DFT results

| formula | space group | functional | static dielectric constant |
|---|---|---|---|
| TlK2Cl3 | C2/m, #12 | r²SCAN+rVV10 | 15.2 |